Compound; Symmetry; System; Method; Remark; Result
MgRhPtSn; I-4m2; -; r2SCAN; -; "principal EFG component Vzz at the Mg site -0.72 ×10²¹ V/m²; electric field gradient asymmetry η at the magnesium nucleus 0.00; absolute value of the nuclear quadrupole coupling constant of magnesium 3.46 MHz; highest nuclear quadrupole resonance frequency of magnesium 1.04 MHz; principal EFG component Vzz at the Rh site 2.80 ×10²¹ V/m²; electric field gradient asymmetry η at the rhodium nucleus 0.00"
orthorhombic BaAu₂P₄(001) deposited on tetragonal BaS₃(100); -; -; r²SCAN+rVV10; -; minimum interfacial distance 2.18 angstrom
FrLiMgSe₂; I4̄m2, No. 119; -; r²SCAN+rVV10; -; "energy above hull (E_hull) 0.0 meV atom⁻¹; density 4.90 g/cm³; spin-orbit-corrected formation energy per atom -1.506 eV/atom"
MgHf₄N₅; I4/m, No. 87; neutral H in an interstitial position, simulation box of 30 atoms; revTPSS; -; density of states within about 0.4 eV of the Fermi energy 0.197 states/eV per atom
NaBa₂O₆Br; Fm3̄m, No. 225; cell parameters taken from NaBa₂O₆I; PBEsol; -; "mean NN distance 2.095 angstrom; ⟨d⟩ from the Br site to its 6 NNs 1.816 angstrom"
WMn₄Ru; F4̄3m, No. 216; -; r2SCAN; -; compression modulus 182 GPa
Sn₃CdSSe₃; R3m, No. 160; -; MS1; doubtful: the gap is so narrow that the bands may be inverted; conduction-band effective mass 0.23 m_0
BaAg₅; F4̄3m, No. 216; -; MS2; -; density of states within about 0.2 eV of the Fermi energy 0.634 states/eV per atom